We ran PBEsol on intermetallic FeCu₂Al₄ in No. 139 and found that its volume of the conventional unit cell is 191.3 Å³, its number of atoms in the cell is 14 and its volume per atom is 13.66 Å³.
When Hf3Zr3N6SO2 in Cm is calculated with r2SCAN, the volume of the conventional unit cell (Z = 2) is 380.8 Å³.